First-principles data

With r²SCAN+rVV10, we obtain for CsRb3W2S8 (P-3m1) an energy offset between the first and second valence bands of 0.00 eV.
With r²SCAN, we obtain for Ba2GaHP4O14 (P-1) an energy offset between the first and second valence bands of 0.07 eV.
With r²SCAN, we obtain for CsNbB2O6 (Pmn2_1) an energy offset between the first and second valence bands of 0.00 eV.
Calculations on C5H7N3O2 (P-1) with r²SCAN+rVV10 yield an energy offset between the first and second valence bands of 0.19 eV.
Calculations on Sr4BiAsI2 (P2/m) with r²SCAN+rVV10 yield an energy offset between the first and second valence bands of 0.20 eV.
Calculations on C4H6PtS6 (P2_1/c) with r²SCAN+rVV10 yield an energy offset between the first and second valence bands of 0.00 eV.
With r²SCAN+rVV10, we obtain for HgP2 (P6_3/mmc) an energy offset between the first and second valence bands of 0.56 eV.
Calculations on LiPbRhF6 (P-31c) with r²SCAN yield an energy offset between the first and second valence bands of 0.08 eV.
Calculations on Cs2BaSrBr6 (P2_1/c) with r²SCAN+rVV10 yield an energy offset between the first and second valence bands of 0.00 eV.
Calculations on TlMgSbCl6 (P312) with r²SCAN+rVV10 yield an energy offset between the first and second valence bands of 1.22 eV.
With r²SCAN, we obtain for NaLi2PSe4 (I-42m) an energy offset between the first and second valence bands of 0.06 eV.
Calculations on Ti3Sb2(PO4)6 (R3) with r²SCAN yield an energy offset between the first and second valence bands of 0.20 eV.
Calculations on Sr3GaN3 (P6_3/m) with r²SCAN yield an energy offset between the first and second valence bands of 0.00 eV.
With r²SCAN+rVV10, we obtain for Cs3HgCl5 (Pnma) an energy offset between the first and second valence bands of 0.00 eV.
With r²SCAN+rVV10, we obtain for AgAl5Te8 (C2) an energy offset between the first and second valence bands of 0.06 eV.
With r²SCAN, we obtain for CuInTiS3 (P2_1/m) an energy offset between the first and second valence bands of 0.09 eV.
Calculations on HgTc2O8 (P-3m1) with r²SCAN+rVV10 yield an energy offset between the first and second valence bands of 0.00 eV.
Calculations on Pr3Si2O8Cl (C2/c) with r²SCAN yield an energy offset between the first and second valence bands of 0.01 eV.
Calculations on C14H18ClNO3 (P-1) with r²SCAN+rVV10 yield an energy offset between the first and second valence bands of 0.05 eV.
Calculations on Zn3PBr2Cl (Pm) with r²SCAN+rVV10 yield an energy offset between the first and second valence bands of 0.39 eV.
With r²SCAN+rVV10, we obtain for AlTe (R-3m) an energy offset between the first and second valence bands of 1.23 eV.
Calculations on ternary skutterudite Ge3Ir2Se3 with r²SCAN yield an energy offset between the first and second valence bands of 0.82 eV.
Calculations on C12H9AgN4O3 (P-1) with r²SCAN+rVV10 yield an energy offset between the first and second valence bands of 0.20 eV.
With r²SCAN, we obtain for 6H-ZnSe an energy offset between the first and second valence bands of 0.00 eV.
With r²SCAN, we obtain for LuHO (F-43m) an energy offset between the first and second valence bands of 2.07 eV.
With r²SCAN, we obtain for Mg3MoO6 (R3) an energy offset between the first and second valence bands of 0.00 eV.
With r²SCAN, we obtain for Na2SrZnAs2 (Pmc2_1) an energy offset between the first and second valence bands of 0.07 eV.
With r²SCAN, we obtain for KTl2LuF6 (I4/m) an energy offset between the first and second valence bands of 0.03 eV.
Calculations on C17H23NO4 (P1) with r²SCAN+rVV10 yield an energy offset between the first and second valence bands of 0.25 eV.
Calculations on ZrSnO3 (R-3) with r²SCAN+rVV10 yield an energy offset between the first and second valence bands of 2.02 eV.
Calculations on C14H12BrF3O2 (P21) with r²SCAN+rVV10 yield an energy offset between the first and second valence bands of 0.00 eV.
Calculations on Ba3Sc2MoO9 (P-3m1) with r²SCAN yield an energy offset between the first and second valence bands of 0.01 eV.